Computed values

monoclinic lithium zirconate (space group No. 15) was studied in r2SCAN+D4, where its unit-cell volume (24 atoms) equals 240.7 Å³ and its volume per atom equals 10.03 Å³.
cubic PbO (lead(II) oxide) (space group No. 225) was studied in r2SCAN, where its unit-cell volume (Z = 4) equals 142.2 Å³.
α-sodium metavanadate was studied in MACE-MPA-0 (machine-learned potential), where its unit-cell volume equals 612.2 Å³ and its number of formula units Z equals 8.
Within PBEsol, CuAu-ordered Ga2PAs (space group No. 115) is found to have a unit-cell volume of 85.33 Å³ and a number of formula units Z of 1.